InAl3Sb4 in I-42m by DFT (r2SCAN) => volume of the unit cell 492.0 Å³, number of formula units Z 2